Computed values

Task: estimate the spin-polarised G₀W₀@HSE06 (with PBE+U's spin-orbit coupling added) result for iron(II) oxide (Immm, #71) (start: HSE06).
Answer: G0W0(HSE06) quasiparticle gap including SOC 2.07 eV, exchange splitting of the conduction band minimum from G0W0 on top of HSE06 including spin-orbit coupling 0.00 eV and E(lowest empty d) − E_CBM (G₀W₀/HSE06 + SOC) 1.10 eV